r²SCAN run on t-AlF3 finished: unit-cell volume = 747.5 Å³, number of formula units Z = 16
r²SCAN run on Ca2PbO4 in Pbam, #55 finished: unit-cell volume (Z = 2) = 193.2 Å³
PBE run on B2 MgSc in Pm-3m finished: unit-cell volume = 46.58 Å³, number of atoms in the cell = 2, volume per atom = 23.29 Å³
MACE-MPA-0+D3(BJ) (machine-learned potential) run on Sc4As2Se3 in C2/m, #12 finished: unit-cell volume (18 atoms) = 389.8 Å³, volume per atom = 21.66 Å³
r2SCAN+U run on Ca3GdTi4O12 in Pm, #6 finished: unit-cell volume (20 atoms) = 226.2 Å³
MS0 run on Pd5Au in P4/mmm, #123 finished: unit-cell volume = 89.48 Å³, number of atoms in the cell = 6
PBEsol run on CoGaGe in Pnma, #62 finished: unit-cell volume = 171.4 Å³, number of atoms in the cell = 12
r2SCAN+U run on double perovskite Ba2MnWO6 in Fm-3m finished: unit-cell volume (40 atoms) = 556.0 Å³
PBEsol run on HfTa4C4 in I4/m, #87 finished: unit-cell volume = 221.6 Å³, number of formula units Z = 2
r2SCAN+rVV10 run on Ca4SmAsS4 in I4/m finished: unit-cell volume (20 atoms) = 473.4 Å³
r2SCAN+D3(BJ)-ATM run on ScAuS2 in P3m1, #156 finished: unit-cell volume = 81.58 Å³, number of formula units Z = 1
r2SCAN+rVV10 run on As2TeS2 in C2, #5 finished: unit-cell volume (10 atoms) = 275.7 Å³